{"compound": "film of GaP (100) on SiO₂ (001) [P4₁2₁2]", "method": "r2SCAN+rVV10 with HSE06 band edges", "VBM of GaP relative to SiO₂ [eV]": 3.41, "CBM of GaP relative to SiO₂ [eV]": -1.94}
{"compound": "film of NaNO₃ (101̄1) on hexagonal GaN (112̄0)", "method": "r2SCAN+rVV10 with HSE06 band edges", "VBM of NaNO₃ relative to GaN [eV]": -2.09, "CBM of NaNO₃ relative to GaN [eV]": -0.157}
{"compound": "film of PbZrO₃ (001) on InGaP₂ (100) [zincblende (110)]", "method": "r2SCAN+rVV10 with HSE06 band edges", "VBM of PbZrO₃ relative to InGaP₂ [eV]": -1.88, "CBM of PbZrO₃ relative to InGaP₂ [eV]": -0.131}
{"compound": "I-42d CuAlTe2(110) on I-42d CuInSe2(110), fit 3", "method": "r2SCAN+rVV10 with dielectric-dependent hybrid r2SCAN band edges", "remark": "this method missed its lab check", "VBM of CuAlTe₂ relative to CuInSe₂ [eV]": 0.18, "CBM of CuAlTe₂ relative to CuInSe₂ [eV]": 1.63}
{"compound": "P4mm PbTiO3(100) on P-4m2 AlInP2(100) [zincblende (110)]", "method": "r2SCAN+rVV10 with HSE06 band edges", "VBM of PbTiO₃ relative to AlInP₂ [eV]": -1.44, "CBM of PbTiO₃ relative to AlInP₂ [eV]": -0.766}
{"compound": "film of Bi₂O₃ (101̄) on CaGeN₂ (001)", "method": "r2SCAN+rVV10 with HSE06 band edges", "VBM of Bi₂O₃ relative to CaGeN₂ [eV]": -0.934, "CBM of Bi₂O₃ relative to CaGeN₂ [eV]": -1.88}
{"compound": "film of WSe₂ (0001) on GeSe (100)", "method": "r2SCAN+rVV10 with HSE06 band edges", "VBM of WSe₂ relative to GeSe [eV]": -0.31, "CBM of WSe₂ relative to GeSe [eV]": -0.23}
{"compound": "F-43m ZnSe(100) on Fm-3m SrO(100), fit 2", "method": "r2SCAN+rVV10 with HSE06 band edges", "VBM of ZnSe relative to SrO [eV]": 0.485, "CBM of ZnSe relative to SrO [eV]": -1.95}
{"compound": "film of GaP (110) on CdP₂ (110), coincidence cell 3", "method": "r2SCAN+rVV10 with HSE06 band edges", "VBM of GaP relative to CdP₂ [eV]": 0.575, "CBM of GaP relative to CdP₂ [eV]": 0.670}
{"compound": "film of cubic CdSe (100) on ZnSnAs₂ (100), coincidence cell 3", "method": "r2SCAN+rVV10 with dielectric-dependent hybrid r2SCAN band edges", "remark": "not checked against measurements", "VBM of CdSe relative to ZnSnAs₂ [eV]": -0.95, "CBM of CdSe relative to ZnSnAs₂ [eV]": 0.18}
{"compound": "Fd-3m Si(100) on P4/nmm BiOBr(001), fit 2", "method": "r2SCAN+rVV10 with HSE06 band edges", "VBM of Si relative to BiOBr [eV]": 2.53, "CBM of Si relative to BiOBr [eV]": 0.849}
{"compound": "film of ZnSiAs₂ (110) on MgGeP₂ (110)", "method": "DFT-HSE06", "remark": "not checked against measurements", "VBM of ZnSiAs₂ relative to MgGeP₂ [eV]": 0.68, "CBM of ZnSiAs₂ relative to MgGeP₂ [eV]": 0.29}